With rev-vdW-DF2, we obtain for Hf4SnS7Se3 (space group P3m1) a unit cell volume of 346.7 Å³ and a number of formula units Z of 1.
Calculations on Na3YSi6O15 (space group C2/m) with r2SCAN meta-GGA yield a cell volume V of 1336 Å³ and a number of formula units Z of 4.
With PET-OMAD-S (machine-learned potential), we obtain for BaInAl (space group I4/mmm, No. 139) a unit-cell volume (12 atoms) of 367.3 Å³.
Calculations on Cu₃AgBr₄ (space group P-43m, No. 215) with DFT-LDA yield a volume of the conventional unit cell of 182.7 Å³, a number of formula units Z of 1 and a volume per atom of 22.84 Å³.
Calculations on Ta₈Al (space group I4/mmm, No. 139) with DFT (PBEsol) yield a volume of the unit cell of 314.5 Å³ and a number of atoms in the cell of 18.
With r²SCAN+rVV10, we obtain for K₅AuO₂Br₂ (space group Pbam, No. 55) a unit cell volume (20 atoms) of 507.4 Å³ and a volume per atom of 25.37 Å³.
Calculations on Ca2TaPt4Si3 (space group P-4m2) with HSE06 hybrid DFT yield a unit cell volume (Z = 1) of 178.6 Å³.
Calculations on CaSn₄ (space group I4/mmm, No. 139) with PBEsol+D3 yield a unit cell volume of 289.3 Å³ and a number of atoms in the cell of 10.
Calculations on Na3Hg2 (space group P42/mnm) with r2SCAN meta-GGA yield a unit cell volume of 541.0 Å³ and a number of atoms in the cell of 20.
With SevenNet-l3i5 (machine-learned potential), we obtain for rock-salt PbTe (space group Fm-3m) a unit cell volume (8 atoms) of 283.3 Å³.
Calculations on Au3BiSe4 (space group C2/m) with OFR2 yield a unit cell volume of 365.1 Å³ and a number of formula units Z of 2.
With mBEEF, we obtain for CaLuS₂ (space group P6₃/mmc, No. 194) a unit-cell volume (Z = 2) of 170.2 Å³.